PET-OMat-S (machine-learned potential) run on tetragonal Au2RuY3 (P4/mmm, No. 123), neutral Au vacancy defect, 24-atom cell, from the pure elements finished: defect formation energy = 2.0 eV
r²SCAN run on tetragonal GaIn2Ca (P4/mmm, No. 123) finished: quadrupole coupling size (In) = 111 MHz, highest NQR line (In) = 18.1 MHz, field gradient Vzz (Ga) = 4.66 ×10²¹ V/m², field gradient's asymmetry (Ga) = 0.00, quadrupole coupling size (Ga) = 19.3 MHz, highest NQR line (Ga) = 9.63 MHz
r²SCAN+rVV10 run on Pm-3m HoHg(110) on I41/amd NbBO4(110) finished: shortest distance across = 2.15 Å
r²SCAN with HSE06's shift run on non-crystalline Ge0.39Te0.31Se0.2Si0.1 (remark: a learned potential made the glass; this method failed a lab check: Tauc gap, between like materials) finished: computed Tauc gap = 0.783 eV
the study of a defect (r²SCAN, against HSE06's band edges) run on ZnBeO2 (I-42d), interstitial Au finished: defect's formation energy in mid-gap, under the growth that favours it = 6.22 eV, mid-gap cost of interstitial Au from its element = 6.22 eV
r²SCAN run on SrWON2 (P1) (remark: signs depend on the cell's orientation) finished: piezoelectric strain coefficient (d31) = -1.7 pC/N, piezoelectric strain coefficient (d32) = -3.4 pC/N, piezoelectric strain coefficient (d33) = -13.2 pC/N, piezoelectric strain coefficient (d34) = 9.5 pC/N, piezoelectric strain coefficient (d35) = -2.5 pC/N, piezoelectric strain coefficient (d36) = -0.8 pC/N
N12 run on cubic MnMoV2 (F-43m, No. 216) finished: computed band gap = 0.0 eV
r²SCAN run on trigonal Bi2FeBa3O9 (P-3m1, No. 164), at 3 GPa finished: lowest optical phonon at the zone centre (negative if imaginary) = 81.36 cm⁻¹
r²SCAN+rVV10 run on Sr2NI (R-3m) finished: bulk over shear modulus = 1.62, longitudinal sound speed = 4.23 km/s, transverse sound speed = 2.46 km/s, mean sound speed = 2.73 km/s, Debye temperature = 272 K, minimum lattice thermal conductivity = 0.57 W/(m K)
r²SCAN with HSE06 band edges run on TiO2-II (Pbcn, No. 60), Li in an interstitial position, in the growth that favours it most (remark: further charges may be stable) finished: formation energy with Fermi level in mid gap = -0.78 eV
HSE run on B in place of Al or In at the interface of In0.5Al0.5As on InP(001), 1.43×10¹⁴ per cm² finished: energy relative to the main interface site (in place of In, in the interior of InP) = 0.09 eV, energy relative to the main interface site (in place of In, in the third atomic layer of InP) = 0.00 eV, energy relative to the main interface site (in place of In, in the first atomic layer of InP) = 0.03 eV, energy relative to the main interface site (in place of Al, in the interior of In0.5Al0.5As) = 0.18 eV
DD-PBE0 run on orthorhombic ordered Mg0.5Hg0.5S (Pmc21, No. 26) finished: computed smallest direct gap = 2.313 eV
r²SCAN+rVV10 shifted to the HSE06 gap run on monoclinic CaHPO3·H2O (P21/c, No. 14) finished: onset of direct absorption at 1 per μm = 8.36 eV, computed onset above band gap = 0.24 eV, onset of direct absorption at 10 per μm = 8.62 eV, direct absorption at 589 nm = 0.00 per μm, efficiency of an ideal solar cell 0.5 μm thick by direct absorption = 0.0 %
r²SCAN run on orthorhombic SiO2 (C222, No. 21) finished: largest longitudinal e = 0.01 C/m², largest longitudinal d = 0.1 pC/N, largest shear d = 0.5 pC/N, size of hydrostatic d = 0.0 pC/N, largest longitudinal g = 5.0 mV m/N, largest thickness coupling k2 = 0.0 %
r²SCAN+rVV10 run on monoclinic ZrRb2Te3 (P21/c, No. 14) finished: mean Bader charge (Rb) = 0.79 e, mean Bader charge (Zr) = 1.78 e, mean Bader charge (Te) = -1.12 e
HSE run on rhombohedral NdBa2SbO6 (R-3, No. 148), O vacancy defect (remark: further charges may be stable; 4f levels left out) finished: transition level above valence band (+2/0) = 2.89 eV, transition level below conduction band (+2/0) = 2.84 eV